With the Bethe-Salpeter equation (on r2SCAN's bands), we obtain for CdAl12O19 (P63/mmc, No. 194) a binding energy of the lowest singlet exciton by the Bethe-Salpeter equation of 0.868 eV, a height of the lowest singlet exciton above the lowest triplet of 40.2 meV, a best-polarised oscillator strength of the first bright exciton of 1.0 per nm³, a total oscillator strength of the first bright exciton of 0.34 per nm³, a separation of the lowest singlet from the first that isn't dark of 730 meV and a height of the first bright exciton above the lowest singlet of 836 meV. Calculations on Tl3La3HfS8 (R-3m) with r2SCAN+rVV10 shifted to the HSE06 gap yield a calculated onset above band gap of 0.89 eV, an onset of direct absorption at 10 per μm of 3.27 eV, a direct absorption at 589 nm of 0.049 per μm and an efficiency of an ideal solar cell 0.5 μm thick by direct absorption of 8.3 %.